- Pd12Au6Sb (R-3): DFT-r2SCAN formation energy -0.17 eV per atom
- ordered Cd₀.₅Zn₀.₅GeP₂ (No. 82), In-on-Cd substitution, in the growth regime where the defect forms most readily: r2SCAN with HSE06 band edges formation energy with Fermi level at valence band top (charge +1) -0.78 eV, formation energy with Fermi level at valence band top (charge 0) 1.04 eV
- YSc0.75In0.25O3/LaScO3 on KTaO3(001): a dielectric-dependent hybrid with spin–orbit coupling hole barrier from the first layer into the second -0.073 eV, calculated first layer's gap 6.595 eV, calculated second layer's gap 6.200 eV
- 1T-TiTe₂ (No. 164): r2SCAN+D3(BJ) density of states within about 0.4 eV of the Fermi level 0.461 states/eV per atom
- ZrRuCuZn (No. 47): HISS calculated band gap 0.00 eV
- BaYGaO4 (Cmcm), no spin: r2SCAN+U volume 13.3 Å³ per atom
- Ge₂Te₃ (No. 12): evGW0 calculated band gap 1.93 eV
- Mn2Al4Si5O18 (Cccm): r2SCAN+U rms displacement along one axis at 0 K (Mn) 0.045 Å, rms displacement along one axis at 0 K (Al) 0.044 Å, rms displacement along one axis at 0 K (Si) 0.041 Å, rms displacement along one axis at 0 K (O) 0.059 Å
- InAl₂Sb₃ (No. 9), C-on-Sb substitution, Wyck. 4a, frac. coords. 0.13 0.26 0.87, most defect-favoring growth limit: r2SCAN+rVV10 with HSE06 band edges formation energy with Fermi level at valence band top (charge 0) 2.52 eV, formation energy with Fermi level at valence band top (charge -1) 2.55 eV
- 3R-AgInO₂, In on the Ag site: r2SCAN with HSE06 band edges (remark: further charges may be stable) emission width at 300 K (electron capture at charge +2) 0.31 eV
- BaIr₂Zn₂B (No. 123): DFT-r2SCAN field gradient Vzz (Ba) -15.5 ×10²¹ V/m², field gradient's asymmetry (Ba) 0.00, quadrupole coupling size (Ba) 88.3 MHz, highest NQR line (Ba) 44.2 MHz, field gradient Vzz (Zn) -5.07 ×10²¹ V/m², field gradient's asymmetry (Zn) 0.00
- ordered Hf₀.₂₅Zr₀.₇₅Al₂ (No. 156): DFT-r2SCAN states at Fermi level with spin-orbit coupling 0.29 per eV per atom, cohesive energy with spin-orbit coupling 4.88 eV/atom
- BaCF (C2/m), +4.5% shear strain between [100] and [010]: HSE06+BSE binding energy of the lowest direct exciton 1.289 eV, refractive index at 589 nm with excitons 1.830
- Ta3Cr8Si8 (Pnma): DFT-r2SCAN mean Bader charge (Ta) 0.98 e, mean Bader charge (Cr) 0.51 e, mean Bader charge (Si) -0.87 e
- WH (No. 194), holes in the valence band: r2SCAN with spin–orbit coupling (remark: The undoped crystal's own electrons and holes change the coefficient by 10 μV/K or more up to 10²¹ per cm³ at 300 K, up to 10²¹ at 600 K and up to 10²¹ at 900 K, and the second set's often at heavier doping and lower temperature too. Those values hang on the overlap, and on giving electrons and holes the same relaxation time. r2SCAN can close a real gap) Seebeck coefficient at 900 K (doping 1e+18 per cm³) 3 μV/K, Seebeck coefficient at 900 K (doping 1e+19 per cm³) 3 μV/K, Seebeck coefficient at 900 K (doping 1e+20 per cm³) 3 μV/K, Seebeck coefficient at 900 K (doping 1e+21 per cm³) 5 μV/K
- SrCrRhP₂ (No. 119): DFT-r2SCAN bulk modulus 82 GPa
- Cs3V2Cl9 (P63/mmc): r2SCAN with spin–orbit coupling magnetic anisotropy constant -0.088 MJ/m³, magnetic anisotropy energy -0.11 meV per magnetic atom
- hexagonal TaSi₂, (101̄0) surface plane: r2SCAN+rVV10 work function 4.09 eV [lab value: TaSi2 (P6222): work function = 4.71 eV (298 K)]
- Sr₂PtSbO₆ (No. 12), (201̄) surface plane, outermost layer a half layer of O, subsurface a half layer of Sb, a half layer of O and Sr, from the bulk band edges: DFT-r2SCAN surface electron affinity 4.73 eV
- La₃Ni₄Si₂ (No. 12): DFT-r2SCAN elastic constant (C44) 37.8 GPa, elastic constant (C55) 31.7 GPa, elastic constant (C66) 12.9 GPa, elastic constant (C15) -8.2 GPa, elastic constant (C25) -7.4 GPa, elastic constant (C35) 11.9 GPa
- HfSnO₄ (No. 115), under 12 GPa pressure: DFT-PBEsol mean electron effective mass 0.31 electron masses
- C₁₀H₈CuN₁₀ (No. 14): r2SCAN+rVV10 site moments (Cu) 0.68 μB
- Sc₂NiIn₈ (No. 123): DFT-r2SCAN (remark: metallic, and in good metals electrons carry most of the heat) bulk over shear modulus 2.63, longitudinal sound speed 3.81 km/s, transverse sound speed 1.91 km/s, mean sound speed 2.15 km/s, Debye temperature 229 K, minimum lattice thermal conductivity 0.55 W/(m K)
- CuPdP2O7 (C2/c), neutral Pd vacancy, Pd-rich: DFT-r2SCAN unrelaxed formation energy 4.01 eV
- C2H6N6O2 (Cc): r2SCAN+rVV10 elastic constant (C11) 20.1 GPa, elastic constant (C12) 18.9 GPa, elastic constant (C13) 18.9 GPa, elastic constant (C22) 60.4 GPa, elastic constant (C23) 26.0 GPa, elastic constant (C33) 49.0 GPa
- ordered BaSe₀.₂₅S₀.₇₅ (No. 65), holes in the valence band: r2SCAN with spin–orbit coupling highest power factor over relaxation time (with a coefficient of at least 100 microvolt per K, 300 K) 23 ×10¹⁰ W/(m K² s)
- alpha-Co (No. 194), shear strain of +1.5% between the [11̄00] and [0001] directions: DFT-PBEsol lowest optical phonon at the zone centre (negative if imaginary) 161.8 cm⁻¹
- BeTe (F-43m): HSE06+D3 calculated band gap 2.53 eV [lab value: band gap = 2.8 eV]
- Hf₃SiO₈ (No. 215), (110) surface plane: DFT-r2SCAN surface energy 2.05 J/m²
- CsLi₂(OH)₃ (No. 11), holes in the valence band: r2SCAN with spin–orbit coupling (remark: The holes are so heavy that they may hop rather than move in bands, which the calculation assumes) Seebeck coefficient at 600 K (doping 1e+18 per cm³) 857 μV/K, Seebeck coefficient at 600 K (doping 1e+19 per cm³) 659 μV/K, Seebeck coefficient at 600 K (doping 1e+20 per cm³) 461 μV/K, Seebeck coefficient at 600 K (doping 1e+21 per cm³) 264 μV/K
- ordered GeS₀.₅Se₀.₅Te (No. 156): DFT-r2SCAN (remark: doubtful: it includes the strain energy of another functional's geometry) formation energy 0.01 eV per atom
- Ba₂ScGeS₅ (No. 36): r2SCAN+rVV10 states at the Fermi level per eV per atom of its element (Ba 5d) 0.008, states at the Fermi level per eV per atom of its element (Sc 3d) 0.043, states at the Fermi level per eV per atom of its element (Ge 4s) 0.10, states at the Fermi level per eV per atom of its element (Ge 4p) 0.049, states at the Fermi level per eV per atom of its element (S 3p) 0.026